Sn2Pr5Te2 (I4/mmm, tetragonal) by r2SCAN meta-GGA (remark: 4f moments left out; the magnetic order is undecided) => net moment 0.76 μB/formula unit
Mo2TlS4 (P-3m1, trigonal) by r2SCAN meta-GGA => magnetic moment 0.00 μB per formula unit
cobalt ferrite (CoFe2O4) (F-43m, cubic) by DFT (PBE) (remark: another spin order may be lower) => magnetic moment 8.15 μB/formula unit
La5Bi3 (P63/mcm) by r2SCAN meta-GGA => total spin moment per formula unit 1.71 μB
MoTaC (C2/m, monoclinic) by DFT-LDA => total magnetic moment per formula unit 0.00 μB
FeCdBiSrO6 (P2_1, monoclinic) by r²SCAN+U => net magnetisation per formula unit 0.00 μB
CoFeTe4 (P2/m, monoclinic) by HSE06 hybrid DFT (remark: other calculations of this phase find no net moment) => magnetic moment per formula unit 1.98 μB
Ir2CsSi2 (I4/mmm, tetragonal) by r2SCAN meta-GGA => net magnetic moment 0.00 μB per formula unit
Mn2ScS4 (P41) by r2SCAN meta-GGA => total spin moment per formula unit 0.00 μB
Pd5V2 (C2/c, monoclinic) by TASK (remark: another spin order may be lower) => total magnetic moment 4.56 μB per formula unit
Rh7MgH2 (Fm-3m, cubic) by DFT (PBE) => magnetic moment per formula unit 0.00 μB
Na2Fe(CO3)(PO4) (P21/m) by r²SCAN+U => total spin moment 0.00 μB/formula unit
Tl4RbCl5 (P4/m, tetragonal) by r²SCAN+rVV10 => total spin moment per formula unit 0.00 μB
Mn4CeLi (F222, orthorhombic) by r2SCAN meta-GGA => net magnetic moment 0.00 μB per formula unit
BaRuOsO6 (P2/m) by r2SCAN meta-GGA => net magnetisation per formula unit 0.00 μB
SrCuScS3 (Cmcm) by r2SCAN meta-GGA => magnetic moment 0.00 μB/formula unit